crystal, space group, case, functional, density of states within about 0.4 eV of the Fermi level [states/eV per atom]
BaSrZn2SiSn, P3m1, "neutral Zn-on-Sn antisite, 24-atom cell", HSEsol, 0.281